Computed values

r2SCAN meta-GGA gives rhombohedral Sc4Zr3O12 (scandium zirconium oxide) (R3, No. 146) a D_calc of 4.84 g/cm³, an energy relative to competing phases of 13 meV/atom and a cohesive energy of 7.33 eV per atom.

r²SCAN+rVV10 predicts that monoclinic Bi2InSe4Cl (C2/m, No. 12) has a D_calc of 7.02 g/cm³ and a cohesive energy of 3.15 eV per atom.

r²SCAN+rVV10 gives monoclinic Cs2TiS6 (cesium titanium sulfide) (C2/c, No. 15) a D_calc of 3.29 g/cm³, an energy relative to competing phases of 91 meV/atom and a cohesive energy of 3.82 eV per atom.

r2SCAN meta-GGA predicts that orthorhombic CrNiB (chromium nickel boride) (Cmcm, No. 63) has a D_calc of 7.20 g/cm³, an energy relative to competing phases of 69 meV/atom, a cohesive energy of 5.00 eV per atom and an electronic DOS g(E_F) of 0.37 per eV per atom.

r2SCAN meta-GGA predicts that orthorhombic intermetallic BaLuPt2 (Pmmn, No. 59) has a D_calc of 11.46 g/cm³, an energy relative to competing phases of 87 meV/atom, a cohesive energy of 5.48 eV per atom and an electronic DOS g(E_F) of 0.50 per eV per atom.

r2SCAN meta-GGA predicts that rhombohedral CaGe(BO3)2 (R-3, No. 148) has a D_calc of 3.82 g/cm³, an energy relative to competing phases of 6 meV/atom and a cohesive energy of 6.14 eV per atom.

r2SCAN meta-GGA gives tetragonal YSnP2 (yttrium tin phosphide) (P4/mmm, No. 123) a D_calc of 4.95 g/cm³ and an electronic DOS g(E_F) of 0.209 per eV per atom.

r2SCAN meta-GGA gives FeSi-type RuSi (P213) a D_calc of 8.24 g/cm³, an energy relative to competing phases of -76 meV/atom and a cohesive energy of 6.14 eV per atom. In experiments on RuSi (P213), the density is 8.25 g/cm³ (FeSi type).

r2SCAN meta-GGA gives orthorhombic CsCr3OS3 (Cmmm, No. 65) a D_calc of 3.79 g/cm³, an energy relative to competing phases of 84 meV/atom, a cohesive energy of 4.14 eV per atom and an electronic DOS g(E_F) of 0.39 per eV per atom.

r²SCAN+rVV10 gives K3ReO2(CN)4 (P-1) a D_calc of 2.81 g/cm³ and a cohesive energy of 5.39 eV per atom.

r2SCAN meta-GGA gives orthorhombic MgPdAs (magnesium palladium arsenide) (Pnma, No. 62) a D_calc of 6.62 g/cm³, a cohesive energy of 3.47 eV per atom and an electronic DOS g(E_F) of 0.375 per eV per atom.

r2SCAN meta-GGA predicts that SrZn2P2 (I4/mmm) has a D_calc of 4.65 g/cm³, an energy relative to competing phases of 86 meV/atom and a cohesive energy of 3.05 eV per atom.

r²SCAN+rVV10 predicts that LaCuSiH (P3m1) has a D_calc of 5.89 g/cm³, an energy relative to competing phases of 83 meV/atom, a cohesive energy of 4.47 eV per atom and an electronic DOS g(E_F) of 0.51 per eV per atom.

r²SCAN+rVV10 gives orthorhombic SnTe (tin telluride) (Cmcm, No. 63) a D_calc of 6.46 g/cm³, an energy relative to competing phases of 26 meV/atom and a cohesive energy of 3.24 eV per atom. Measurements on SnTe (Fm-3m) find a density of 6.44 g/cm³ and a cohesive energy of 568 kJ/mol, or 2.94 eV per atom (heats of formation).

r²SCAN+D4 predicts that trigonal Y2GeI2 (P-3m1, No. 164) has a D_calc of 5.06 g/cm³ and an energy relative to competing phases of -58 meV/atom.

r²SCAN+U gives KFeO2 (R3) a D_calc of 2.90 g/cm³ and an energy relative to competing phases of 81 meV/atom.

r2SCAN meta-GGA predicts that tetragonal Li4MgCrN4 (lithium magnesium chromium nitride) (I-42m, No. 121) (nonmagnetic calculation) has a D_calc of 2.76 g/cm³ and a cohesive energy of 3.70 eV per atom.

r2SCAN meta-GGA predicts that hexagonal intermetallic LaPt2In (P63/mmc, No. 194) has a D_calc of 12.13 g/cm³, an energy relative to competing phases of 5 meV/atom, a cohesive energy of 5.45 eV per atom and an electronic DOS g(E_F) of 0.49 per eV per atom.

r²SCAN+rVV10 gives orthorhombic Sb2O3 (Cmc21, No. 36) a D_calc of 5.63 g/cm³, an energy relative to competing phases of 20 meV/atom and a cohesive energy of 4.26 eV per atom. In experiments on Sb2O3 (phase not stated), the cohesive energy is 4.0547 eV per atom (0 K). In experiments on Sb2O3 (valentinite, Pccn), the density is 5.67 g/cm³.

r2SCAN meta-GGA gives orthorhombic TaVCoB5 (tantalum vanadium cobalt boride) (Amm2, No. 38) a D_calc of 8.60 g/cm³, an energy relative to competing phases of 39 meV/atom, a cohesive energy of 6.66 eV per atom and an electronic DOS g(E_F) of 0.31 per eV per atom.

r²SCAN+rVV10 predicts that monoclinic KAgV2O6 (potassium silver vanadium oxide) (C2/c, No. 15) has a D_calc of 3.91 g/cm³, an energy relative to competing phases of -3 meV/atom and a cohesive energy of 5.34 eV per atom.

r2SCAN meta-GGA predicts that orthorhombic intermetallic K2AgBi (Cmcm, No. 63) has a D_calc of 4.58 g/cm³, an energy relative to competing phases of -20 meV/atom and a cohesive energy of 2.14 eV per atom.

r²SCAN+rVV10 predicts that monoclinic As2OS2 (Cm, No. 8) has a D_calc of 3.05 g/cm³, an energy relative to competing phases of 128 meV/atom and a cohesive energy of 3.44 eV per atom.

r²SCAN+rVV10 gives scheelite-type YVO4 a D_calc of 4.83 g/cm³, an energy relative to competing phases of 8 meV/atom and a cohesive energy of 6.77 eV per atom. As measured, YVO4 (I41/amd) has a density of 4.23 g/cm³ (single crystal, 300 K).